Simulation summary

| crystal | symmetry | functional | elastic constant (C44) [GPa] | elastic constant (C55) [GPa] | elastic constant (C66) [GPa] | elastic constant (C15) [GPa] | elastic constant (C25) [GPa] | elastic constant (C35) [GPa] |
|---|---|---|---|---|---|---|---|---|
| sodium orthothioborate (Na₃BS₃) | C2/c | r2SCAN | 11.8 | 16.6 | 17.1 | 6.4 | -0.1 | 2.6 |